gallium monoarsenide, Se dopant on an As site paired with an O dopant on an As site | r2SCAN (remark: the host may rearrange around O_As–Se_As(0)) | metastable E(+/0) - E_VBM: -0.06 eV